First-principles data

| compound | space group | method | result |
|---|---|---|---|
| Heusler Co$_2$MnSi | - | r²SCAN | unit cell volume 173.9 Å³; number of formula units Z 4; volume per atom 10.87 Å³ |
| Cs$_{11}$RbO$_3$ | Pmn2$_1$ | r2SCAN+rVV10 | unit cell volume (30 atoms) 2075 Å³; volume per atom 69.18 Å³ |
| DyNi4P2 | P42/mnm | GGA-PBE | unit cell volume 180.6 Å³; number of formula units Z 2 |
| CsSrSbBr$_6$ | P312 | GGA-PBEsol | volume of the conventional unit cell 387.4 Å³; number of formula units Z 1 |
| SrCuPF | P4/nmm | PET-MAD-S 1.6 (machine-learned potential) | unit cell volume 137.3 Å³; number of formula units Z 2 |
| Cs2LiYF6 | Fm-3m | DFT-LDA | volume of the unit cell 624.0 Å³; number of formula units Z 4; volume per atom 15.60 Å³ |
| Cs$_6$InAs$_3$ | P2$_1$/m | GGA-PBE | unit cell volume (Z = 2) 855.2 Å³; volume per atom 42.76 Å³ |
| Ti$_6$NbAl$_5$ | Cmmm | GGA-PBEsol | unit cell volume 383.8 Å³; number of atoms in the cell 24 |
| Ba2RuGe3 | P-62m | r2SCAN+rVV10 | conventional cell volume 156.4 Å³; number of formula units Z 1; volume per atom 26.06 Å³ |
| MoO2 | Fm-3m | r2SCAN+D3(BJ)-ATM | unit cell volume 118.8 Å³; number of formula units Z 4 |
| Fe2Mn2Al | R-3m | HISS | unit-cell volume (hexagonal axes) 228.1 Å³; number of formula units Z 3; volume per atom 15.21 Å³ |
| La3Pt2 | R-3 | r²SCAN | unit-cell volume (hexagonal axes) 1258 Å³; number of formula units Z 9; volume per atom 27.95 Å³ |
| Mn3GaC | Pm-3m | r²SCAN | unit-cell volume (Z = 1) 62.95 Å³; volume per atom 12.59 Å³ |
| CaSi$_4$O$_9$ | P-6c2 | r²SCAN | unit cell volume (28 atoms) 324.5 Å³; volume per atom 11.59 Å³ |
| Sc2Ni6Si | P-3m1 | r²SCAN | conventional cell volume (Z = 1) 115.2 Å³ |
| La2Zn6Ge3 | P-62m | r²SCAN | volume of the unit cell 210.0 Å³; number of atoms in the cell 11 |
| orthorhombic BaPbO$_3$ | - | B3LYP | unit cell volume (Z = 4) 324.0 Å³ |
| SiGeO4 | Cmmm | PET-OMat-S (machine-learned potential) | unit cell volume (12 atoms) 106.4 Å³ |
| MgAl$_2$Se$_4$ | R-3m | r2SCAN+rVV10 | cell volume V (hexagonal axes, Z = 3) 501.9 Å³; volume per atom 23.90 Å³ |
| CoGa(BO3)2 | R-3 | r²SCAN | unit cell volume (hexagonal axes) 246.0 Å³; number of atoms in the cell 30 |
| Mg$_2$ZnAs$_2$ | P3m1 | r²SCAN | cell volume (Z = 1) 100.1 Å³ |
| In3AlSb4 | P3m1 | PET-OMAD-S (machine-learned potential) | cell volume V 265.0 Å³; number of atoms in the cell 8; volume per atom 33.13 Å³ |
| Cu$_2$HgSiS$_2$Se$_2$ | Fmm2 | r²SCAN | volume of the unit cell 666.7 Å³; number of atoms in the cell 32 |
| YBa$_2$Cu$_3$O$_7$ | Pmmm | MACE-MPA-0 (machine-learned potential) | unit cell volume (Z = 1) 179.0 Å³; volume per atom 13.77 Å³ |